Compound	Method	Remark	S_vib at room temperature [k_B per atom]	Vibrational zero-point energy [meV/atom]
amorphous cobalt-iron-zirconium-boron alloy (70 at.% Co, 10 at.% Fe, 5 at.% Zr and 15 at.% B)	r2SCAN meta-GGA	a learned potential made the glass	3.24	44.6
amorphous cobalt-tantalum-iron-boron alloy (72 at.% Co, 11 at.% Ta, 10 at.% Fe and 7 at.% B)	r2SCAN meta-GGA	a learned potential made the glass	3.55	39.0
a-Hf-Ti-Al-O (cation ratio Hf:Ti:Al = 49:29:22)	r2SCAN+rVV10	a learned potential made the glass	2.14	74.6
a-Zr-Bi-O (cation ratio Zr:Bi = 60:40)	r2SCAN+rVV10	a learned potential made the glass	2.72	60.5
a-Si35Mg7.2O19.1N38.7	r2SCAN+rVV10	a learned potential made the glass	1.40	105
a-Si31.6Al10.5O15.6N42.2	r2SCAN+rVV10	a learned potential made the glass	1.32	106
a-Si28.2Y8.3B5O23.4N35.2	r2SCAN+rVV10	a learned potential made the glass	1.56	103
a-In-Si-O (cation ratio In:Si = 74:26)	r2SCAN+rVV10	a learned potential made the glass	2.42	72.8
amorphous indium-silicon-arsenic-selenium (14 at.% In, 19 at.% Si, 7 at.% As and 60 at.% Se)	r2SCAN+rVV10	a learned potential made the glass	4.55	33.1
amorphous Sn57In20Si14Zn9 oxide	r2SCAN+rVV10	a learned potential made the glass	2.38	71.8
a-Zn-Ge-In-O (cation ratio Zn:Ge:In = 56:24:20)	r2SCAN+rVV10	a learned potential made the glass	2.65	64.3
a-Hf33.7Al2.9O46.2N17.1	r2SCAN+rVV10	a learned potential made the glass	2.43	69.1
a-Hf-Ti-Zr-Y-O (cation ratio Hf:Ti:Zr:Y = 31:27:27:15)	r2SCAN+rVV10	a learned potential made the glass	2.31	68.7
a-In-Mg-O (cation ratio In:Mg = 70:30)	r2SCAN+rVV10	a learned potential made the glass	2.51	62.4
a-(Hf0.77Ti0.12Si0.11)O2	r2SCAN+rVV10	a learned potential made the glass	2.32	72.6
amorphous Mg61Ta32Ni7	r2SCAN meta-GGA	a learned potential made the glass; the alloy has partly unmixed; some cells are partly ordered	4.09	31.5
amorphous Si-doped In2O3 (15 cation % Si)	r2SCAN+rVV10	a learned potential made the glass	2.54	67.4
a-SbSe3	r2SCAN+rVV10	-	5.42	22.4
amorphous Hf73Lu27 oxide	r2SCAN+rVV10	a learned potential made the glass	2.59	64.7
a-Y-Zr-Hf-O (cation ratio Y:Zr:Hf = 49:30:21)	r2SCAN+rVV10	a learned potential made the glass	2.48	63.5
amorphous antimony-tellurium-selenium (5 at.% Sb, 23 at.% Te and 72 at.% Se)	r2SCAN+rVV10	a learned potential made the glass	5.60	21.4
a-In-Hf-Sn-O (cation ratio In:Hf:Sn = 62:30:8)	r2SCAN+rVV10	a learned potential made the glass	2.62	62.6
a-Al41.7Mg4.6O26.9N26.9	r2SCAN+rVV10	a learned potential made the glass	1.53	91.5
amorphous germanium-tellurium-selenium-sulfur (22 at.% Ge, 5 at.% Te, 66 at.% Se and 7 at.% S)	r2SCAN+rVV10	a learned potential made the glass	4.87	28.6